Simulation summary

When HfNbV2C4 in Cmmm is calculated with r²SCAN, the heat of formation is -0.63 eV/atom.
When FeK₄O₄ in P-1 is calculated with r2SCAN+U, the distance to the convex hull is 0.0 meV/atom and the D_calc is 2.78 g/cm^3.
When the MgBa₂S₂I₂ (100) surface in I4/mmm (film 7.4 angstroms in thickness) is calculated with r²SCAN, the surface electron affinity χ is 2.30 eV.
We ran r²SCAN on Ti₂ZrPb₃O₉ in Pmm2 and found that its V/N is 13.6 Å³ per atom.